DFT results

formula  symmetry  method  result
LiAg3  P63/mmc  GGA-PBE  conventional cell volume 137.7 Å³; number of formula units Z 2
C10H8Br2CuI2N2  C2/c  r2SCAN+rVV10  conventional cell volume 1457 Å³; number of atoms in the cell 100
RuNiSi<sub>4</sub>  P4/mmm  r²SCAN  conventional cell volume (Z = 1) 83.18 Å³; volume per atom 13.86 Å³
Ba<sub>2</sub>NiPdO<sub>6</sub>  P-3m1  r2SCAN+rVV10  conventional cell volume 138.3 Å³; number of formula units Z 1
ThReCN2  P4/mmm  r2SCAN+rVV10  conventional cell volume 61.70 Å³; number of formula units Z 1
antiperovskite Ni<sub>3</sub>InN  -  r²SCAN  conventional cell volume (Z = 1) 56.75 Å³
Zn<sub>4</sub>TeSe<sub>2</sub>S  I-42m  HSE  conventional cell volume 378.2 Å³; number of formula units Z 2
B2 BePd  Pm-3m  r²SCAN  conventional cell volume 22.24 Å³; number of atoms in the cell 2
Ba<sub>2</sub>LuRuO<sub>6</sub>  P4/mmm  r²SCAN  conventional cell volume (Z = 1) 144.6 Å³
α-HgI2  P42/nmc  r2SCAN+D3(BJ)  conventional cell volume 245.6 Å³; number of atoms in the cell 6
ScAgNiGa  F-43m  r²SCAN  conventional cell volume 248.8 Å³; number of formula units Z 4; volume per atom 15.55 Å³
In2GaBSb2As2  Pmm2  HSE  conventional cell volume (8 atoms) 206.0 Å³
vanadium(III) oxychloride  Pmmn  SevenNet-0+D3(BJ) (machine-learned potential)  conventional cell volume 98.55 Å³; number of formula units Z 2; volume per atom 16.42 Å³
YIn<sub>3</sub>Al<sub>2</sub>N<sub>6</sub>  Cm  PET-OMAD-S (machine-learned potential)  conventional cell volume 335.4 Å³; number of atoms in the cell 24
cubic cesium lead bromide  Pm-3m  MACE-MPA-0 (machine-learned potential)  conventional cell volume (5 atoms) 217.4 Å³
Ba<sub>8</sub>Cu<sub>3</sub>Pd<sub>3</sub>Zn<sub>2</sub>  P1  SevenNet-l3i5 (machine-learned potential)  conventional cell volume (16 atoms) 527.8 Å³; volume per atom 32.98 Å³
Li4AgH3  R-3m  vdW-DF3-opt2  conventional cell volume (hexagonal axes, Z = 6) 481.9 Å³
Zn<sub>2</sub>InAsSe<sub>2</sub>  Imm2  r2SCAN+rVV10  conventional cell volume (12 atoms) 292.6 Å³; volume per atom 24.38 Å³
Ca<sub>6</sub>CTeCl<sub>6</sub>  P4/mmm  optB86b-vdW  conventional cell volume 362.7 Å³; number of atoms in the cell 14; volume per atom 25.90 Å³
YCd  Pm-3m  MACE-MPA-0 (machine-learned potential)  conventional cell volume 52.86 Å³; number of formula units Z 1; volume per atom 26.43 Å³
Al<sub>12</sub>P<sub>9</sub>SbAs<sub>2</sub>  Cm  GFN1-xTB (tight binding)  conventional cell volume (48 atoms) 1041 Å³
Cs<sub>2</sub>Ba<sub>2</sub>PAs  P4mm  MACE-MPA-0 (machine-learned potential)  conventional cell volume 265.2 Å³; number of formula units Z 1
ordered PbSe<sub>0.75</sub>Te<sub>0.25</sub>  P2<sub>1</sub>/m  HSE  conventional cell volume (16 atoms) 489.8 Å³; volume per atom 30.61 Å³
InGaS<sub>3</sub>  Cmc2<sub>1</sub>  PET-OMat-S+D3(BJ) (machine-learned potential)  conventional cell volume (20 atoms) 443.7 Å³
ScIn<sub>2</sub>I<sub>7</sub>  P1  r2SCAN+rVV10  conventional cell volume (Z = 1) 445.4 Å³
In<sub>2</sub>GeS  I-42d  r2SCANh  conventional cell volume 441.1 Å³; number of formula units Z 4
Hf<sub>2</sub>CN  P4/mmm  optB88-vdW  conventional cell volume 48.64 Å³; number of formula units Z 1
GaSiSe  R-3m  r2SCAN+rVV10  conventional cell volume (hexagonal axes, 18 atoms) 440.1 Å³
RuIn3  P42/mnm  r²SCAN  conventional cell volume (Z = 4) 360.0 Å³; volume per atom 22.50 Å³
Si<sub>2</sub>TeO<sub>7</sub>  P-31c  r2SCAN+U  conventional cell volume 273.2 Å³; number of atoms in the cell 20
KLaHf<sub>2</sub>O<sub>6</sub>  Amm2  GGA-PBEsol  conventional cell volume (20 atoms) 272.7 Å³
PbCdTe<sub>2</sub>  P-4m2  GGA-PBEsol  conventional cell volume 160.5 Å³; number of atoms in the cell 4